Calculated properties

Calculations on C4 Ga1 Ta2 Ti1 [P2/m, No. 10] with PET-MAD-S 1.6 (machine-learned potential) yield a cell volume V of 86.24 Å³ and a number of formula units Z of 1. With r²SCAN+rVV10+SOC, we obtain for La1 O2 [C2/m, No. 12] a cell volume V (Z = 4) of 184.1 Å³ and a volume per atom of 15.34 Å³. With r²SCAN+U, we obtain for Na1 O8 V4 [Cm, No. 8] a cell volume V of 289.1 Å³ and a number of atoms in the cell of 26. With r²SCANh, we obtain for Al1 Cd1 Sb1 Te1 [R3m, No. 160] a cell volume V (hexagonal axes) of 381.5 Å³, a number of atoms in the cell of 12 and a volume per atom of 31.79 Å³. Calculations on CsCuHfTe2Se [P21/m] with r²SCAN+rVV10 yield a cell volume V of 361.6 Å³ and a number of atoms in the cell of 12. With PBEsol, we obtain for Mo1 Ta1 W2 [P2/m, No. 10] a cell volume V of 63.95 Å³ and a number of formula units Z of 1. Calculations on Ag3 Ca2 Ge4 Mn1 [C222, No. 21] with PBEsol yield a cell volume V of 383.8 Å³ and a number of atoms in the cell of 20. Calculations on wurtzite MgTe [P63mc] with r2SCAN yield a cell volume V of 134.9 Å³ and a number of atoms in the cell of 4. Calculations on ordered Zr₀.₅Ti₀.₅O₂ [P-3m1, No. 164] with PBE+D3(BJ) yield a cell volume V (6 atoms) of 77.11 Å³ and a volume per atom of 12.85 Å³. With PBEsol, we obtain for Cl6 In1 Mn1 V1 [P312, No. 149] a cell volume V of 230.1 Å³ and a number of atoms in the cell of 9. Calculations on Mn3 Nb2 V1 [P6₃/mmc, No. 194] with r2SCAN yield a cell volume V (12 atoms) of 174.7 Å³. With r²SCAN+rVV10, we obtain for Ba2 Rb2 Te3 [I2₁3, No. 199] a cell volume V of 1156 Å³ and a number of atoms in the cell of 28. Calculations on hexagonal lanthanum sesquioxide with PBE yield a cell volume V (Z = 1) of 82.88 Å³. Calculations on vanadium trichloride [P-1, No. 2] with r²SCAN+U+rVV10 yield a cell volume V of 184.7 Å³, a number of atoms in the cell of 8 and a volume per atom of 23.09 Å³. Calculations on Al1 Ga4 In1 Sb6 [P3m1, No. 156] with MACE-MPA-0 (machine-learned potential) yield a cell volume V of 370.0 Å³ and a number of formula units Z of 1. With HSE06, we obtain for Ir1 O6 Sn2 [P4₂/mnm, No. 136] a cell volume V of 208.3 Å³ and a number of atoms in the cell of 18. Calculations on As1 Cl1 Mg1 Zn1 [P3m1, No. 156] with PET-OMat-S (machine-learned potential) yield a cell volume V of 108.5 Å³, a number of atoms in the cell of 4 and a volume per atom of 27.12 Å³. With PBEsol, we obtain for Ta5Nb [P2/m] a cell volume V of 106.0 Å³ and a number of formula units Z of 1. With r²SCAN+rVV10, we obtain for C₄H₉NO₃ [P2₁2₁2₁, No. 19] a cell volume V (68 atoms) of 513.4 Å³ and a volume per atom of 7.550 Å³. Calculations on Al2 Co1 Nb4 Ni5 [Amm2, No. 38] with r2SCAN yield a cell volume V (24 atoms) of 318.0 Å³ and a volume per atom of 13.25 Å³. Calculations on Cs3Cd2PbF9 [P-3m1] with PW91 yield a cell volume V of 302.5 Å³, a number of formula units Z of 1 and a volume per atom of 20.16 Å³. With HSE06, we obtain for Ag1 K2 Sb1 [Cmcm, No. 63] a cell volume V of 558.2 Å³, a number of atoms in the cell of 16 and a volume per atom of 34.89 Å³. With PET-OMat-S (machine-learned potential), we obtain for Y2Co2SiGe [Imma] a cell volume V of 428.3 Å³ and a number of atoms in the cell of 24. With SevenNet-0 (machine-learned potential), we obtain for Al2 In1 N6 Sc3 [C2/m, No. 12] a cell volume V (24 atoms) of 261.2 Å³. Calculations on Hf1 N6 Zr5 [C2/m, No. 12] with PBEsol yield a cell volume V of 281.5 Å³ and a number of formula units Z of 2. With PBEsol, we obtain for Cd5BeS3Te3 [Cm] a cell volume V of 641.4 Å³ and a number of formula units Z of 2. With AM05, we obtain for Cu [Fm-3m] a cell volume V (4 atoms) of 44.73 Å³. Calculations on Co7 Mo3 W3 [R3m, No. 160] with MACE-MPA-0 (machine-learned potential) yield a cell volume V (hexagonal axes, 39 atoms) of 490.6 Å³ and a volume per atom of 12.58 Å³. With r²SCAN+rVV10, we obtain for At2 Te2 Th1 [C2/m, No. 12] a cell volume V of 841.8 Å³ and a number of formula units Z of 4. With HSE06, we obtain for Cu1 Pt1 S3 Sb1 [P2₁2₁2₁, No. 19] a cell volume V (24 atoms) of 486.5 Å³. With r²SCAN+D3(BJ)-ATM, we obtain for BaTaO3 [P4/mmm] a cell volume V (5 atoms) of 68.12 Å³ and a volume per atom of 13.62 Å³. Calculations on Fe1 P1 Pt1 [P4/nmm, No. 129] with PBEsol yield a cell volume V of 74.83 Å³, a number of formula units Z of 2 and a volume per atom of 12.47 Å³.